Calculated properties

When magnesium mercury zinc sulfide (MgHg2Zn3S6) (space group Cm, monoclinic) is calculated with SevenNet-0 (machine-learned potential), the cell volume (24 atoms) is 549.1 Å³. We ran PBEsol+SOC on fcc Pb and found that its conventional cell volume is 120.2 Å³, its number of atoms in the cell is 4 and its volume per atom is 30.05 Å³. When Sn3Ge (space group Pmn21) is calculated with r²SCAN, the volume of the unit cell is 256.2 Å³ and the number of formula units Z is 2. When Pu2OSeBr2 (space group Pmc21, orthorhombic) is calculated with r²SCAN+rVV10, the unit cell volume (12 atoms) is 319.8 Å³ and the volume per atom is 26.65 Å³. When CoCu3Al6 (space group P3m1) is calculated with r²SCAN, the volume of the conventional unit cell is 141.8 Å³ and the number of formula units Z is 1. We ran PBEsol on tungsten tantalum carbide (W2Ta2C3) (space group C2/m, monoclinic) and found that its volume of the unit cell (14 atoms) is 162.2 Å³ and its volume per atom is 11.59 Å³. We ran r²SCAN+D4 on rubidium beryllium chloride (RbBeCl3) (space group Cmc21, orthorhombic) and found that its volume of the conventional unit cell (20 atoms) is 522.2 Å³. When L10 AgAu (space group P4/mmm, tetragonal) is calculated with r²SCAN, the unit-cell volume (2 atoms) is 34.80 Å³. We ran MACE-MPA-0 (machine-learned potential) on SnC2O6 (space group C2, monoclinic) and found that its conventional cell volume is 192.0 Å³ and its number of atoms in the cell is 18. We ran revPBE+D3 on monoclinic CuF2 and found that its conventional cell volume (6 atoms) is 73.08 Å³ and its volume per atom is 12.18 Å³. When cobalt titanium nitride (Co5Ti7N6) (space group P4/mmm, tetragonal) is calculated with r²SCAN, the cell volume is 186.5 Å³ and the number of atoms in the cell is 18. When strontium tin oxide (Sr3SnO4) (space group Amm2, orthorhombic) is calculated with N12-SX, the conventional cell volume is 275.3 Å³, the number of formula units Z is 2 and the volume per atom is 17.20 Å³. We ran r²SCAN+D3 on Na (space group Im-3m, cubic) and found that its unit cell volume is 72.30 Å³, its number of atoms in the cell is 2 and its volume per atom is 36.15 Å³. We ran r²SCAN on inverse spinel MgGa2O4 (space group Imma, orthorhombic) and found that its volume of the unit cell (28 atoms) is 283.4 Å³ and its volume per atom is 10.12 Å³. When NaSr8N4I5 (space group P-3m1, trigonal) is calculated with r²SCAN+rVV10, the unit cell volume (18 atoms) is 486.5 Å³ and the volume per atom is 27.03 Å³. When gallium chromium sulfide (GaCr3S6) (space group Imm2, orthorhombic) is calculated with r²SCAN, the cell volume V (80 atoms) is 1486 Å³ and the volume per atom is 18.57 Å³. When InGaNAs (space group P3m1) is calculated with PET-MAD-S 1.6 (machine-learned potential), the volume of the conventional unit cell (8 atoms) is 151.3 Å³. We ran PBE on VCo2Sn (space group Fm-3m) and found that its cell volume V (Z = 4) is 218.2 Å³. When CrRh4 intermetallic (space group I4/m, tetragonal) is calculated with rMS-RPBEl, the unit cell volume is 135.6 Å³ and the number of atoms in the cell is 10. We ran PBE on SnGeScSb3Te8 (space group Pm) and found that its unit cell volume is 451.4 Å³ and its number of atoms in the cell is 14. We ran r²SCAN on Ac2Ni2In intermetallic (space group Cmmm, orthorhombic) and found that its cell volume V is 256.1 Å³, its number of atoms in the cell is 10 and its volume per atom is 25.61 Å³. We ran PBE on TlI-type TlCl and found that its volume of the unit cell (8 atoms) is 269.4 Å³. We ran r²SCAN on TaNbPt2 (space group C2/m) and found that its volume of the conventional unit cell (16 atoms) is 259.2 Å³. We ran r²SCAN on lithium uranium tin selenide (Li2USnSe4) (space group P2/m, monoclinic) and found that its volume of the conventional unit cell (8 atoms) is 194.8 Å³.